Simulation summary

r2SCAN+rVV10 gives NaIrS2 (P63/mmc) a total spin moment per formula unit of 0.00 μB.
HSE gives KTlZnSiTe4 (I222) a net moment of 0.00 μB/formula unit.
r²SCAN predicts that Zr3Pt4As4 (P-43m) has a net magnetic moment of 0.00 μB/formula unit.
r2SCAN+rVV10 gives CuAu I a magnetic moment of 0.00 μB/formula unit.
optB86b-vdW gives 1T-PtS2 (P-3m1) a net magnetisation of 0.00 μB per formula unit.
r2SCAN+D4 gives La2SbI2 (P-3m1) a magnetic moment of 0.00 μB per formula unit.
r2SCAN+rVV10 predicts that Bi2OF4 (R-3m) has a net moment per formula unit of 0.00 μB.
HSEsol predicts that zinc-blende germanium carbide has a magnetic moment of 0.00 μB/formula unit.
HSE gives Mg3VO4 (P2/c) a total spin moment per formula unit of 0.00 μB.
r²SCAN gives scandium monoantimonide (ScSb) (Pm-3m) a total spin moment of 0.00 μB/formula unit.
r²SCAN predicts that Li2SrYF8 (I-4) has a net magnetic moment of 1.00 μB per formula unit.
r²SCAN gives HfTaGaC (R3m) a magnetic moment of 0.00 μB per formula unit.